* Mg5S4Te (I-4, No. 82): r2SCAN E_f -1.51 eV atom⁻¹
* Tl3MnV2F9 (thallium manganese vanadium fluoride) (P-3m1, No. 164): r2SCAN+U E_f -2.60 eV atom⁻¹
* K2AgYCl6 (potassium silver yttrium chloride) (P21/c, No. 14): r2SCAN+rVV10 E_f -2.17 eV atom⁻¹
* BaAg8Se6 (R-3): r2SCAN+rVV10 E_f -0.32 eV atom⁻¹
* AgSb2PSe2 (I-4m2, No. 119): PBEsol (remark: doubtful: it relaxed to a cell whose proportions differ from the given one's by over 8%) E_f 0.10 eV atom⁻¹
* PrPaC2 (praseodymium protactinium carbide) (R-3m, No. 166): HSE06 E_f -0.38 eV atom⁻¹
* Sr2Pd7 intermetallic (R-3m, No. 166): r2SCAN E_f -0.49 eV atom⁻¹
* KCdSbBr3Cl3 (P1, No. 1): PET-OMAD-S (machine-learned potential) E_f -1.15 eV atom⁻¹
* SrMg30B42 (strontium magnesium boride) (P-62m, No. 189): r2SCAN E_f -0.14 eV atom⁻¹
* TaCd (Cmme): HSE06 (remark: doubtful: it includes the strain energy of another functional's geometry) E_f 0.08 eV atom⁻¹
* Pb2CdO2I2 (C2/m), sheet, 1 layer: r2SCAN (remark: doubtful: it includes the strain energy of another functional's geometry) E_f -1.13 eV atom⁻¹
* Cu4SiGe (Imma, No. 74): HSE06 (remark: doubtful: it includes the strain energy of another functional's geometry) E_f 0.08 eV atom⁻¹
* InAl3SbAs3 (P3m1, No. 156): PET-OMAD-S (machine-learned potential) E_f -0.26 eV atom⁻¹
* TaP (I41md): RPA@r2SCAN E_f -1.02 eV atom⁻¹
* ZrCuIn intermetallic (F-43m, No. 216): r2SCAN E_f -0.33 eV atom⁻¹
* Mg3TiCo3Rh intermetallic (I212121, No. 24): MACE-MPA-0 (machine-learned potential) E_f -0.17 eV atom⁻¹
* Be3HgS3Se (P3m1, No. 156): SevenNet-0+D3(BJ) (machine-learned potential) E_f -0.70 eV atom⁻¹
* AgCu2Ti intermetallic (I-4m2, No. 119): r2SCAN E_f 0.08 eV atom⁻¹
* BeHgCd2S4 (beryllium mercury cadmium sulfide) (R3m, No. 160): r2SCAN E_f -0.67 eV atom⁻¹
* Li2HfN2 (lithium hafnium nitride) (P63mc, No. 186): r2SCAN E_f -1.31 eV atom⁻¹
* Cs5AuCl4 (cesium gold chloride) (C2/m, No. 12): revTPSS (remark: doubtful: it includes the strain energy of another functional's geometry) E_f -1.62 eV atom⁻¹
* PaInGe2 (protactinium indium germanide) (P4/mmm, No. 123): r2SCAN E_f -0.37 eV atom⁻¹
* Pa2CHTe2 (Ibam, No. 72): r2SCAN E_f -0.86 eV atom⁻¹
* Sn6CuTeSe (P-6, No. 174): r2SCAN+SOC E_f 0.16 eV atom⁻¹